DFT results

non-crystalline Si–Al–O (29.9 at.% Si, 4.1 at.% Al and 66 at.% O) by a learned potential -> mass density 2.227 g/cm³, number density 66.828 atoms/nm³, mean cation coordination number 3.996
Hf2CuGe2PS in P4/nmm by PBEsol -> magnetic moment 0.00 Bohr magnetons per atom
Mg5Bi in R32 by r2SCAN -> L* 93, a* (CIELAB colour) 0.00, CIELAB b* 1, CIE 1976 a,b chroma 1
RbBeBr2Cl in Cmc2_1 by r²SCAN-L -> volume per atom 29.0 Å³/atom
Tl2SnTeS2 in Pnma, temperature: 300 by Boltzmann equation in r²SCAN+rVV10 -> mean fractional phonon linewidth at T = 300 K from r²SCAN Boltzmann transport calculations 8.13 %
Sc8Sb3PTe4 in R-3m by r2SCAN -> average interband ε₂ between 800 and 2500 nm 9.6
Np3As4 in I-43d by r2SCAN -> mean Bader atomic volume of neptunium 20.8 Å^3, mean Bader atomic volume of arsenic 25.2 Å^3
CdZn3Te4 in P-43m, interstitial H by DD-RSH-CAM -> charge-state transition level (+/−) referenced to the VBM 1.29 eV, charge-state transition level (+/−) under the CBM 1.20 eV